Simulation summary

We ran Ziman's formula (on r2SCAN's electron-phonon coupling, with PBEsol's spin-orbit correction) on W3Nb (Fm-3m, #225) and found that its temperature coefficient of the phonon-limited resistivity at 300 K (r2SCAN, with any spin-orbit correction) is 0.373 % per K.

When Se-S-Sb-Ge glass (23 at.% S, 21 at.% Sb and 16 at.% Ge, balance Se) is calculated with r2SCAN+rVV10 (remark: a learned potential made the glass; this method failed its lab check; its conductivities tend to be low), the AF thermal conductivity at 600 K is 0.156 W/mK.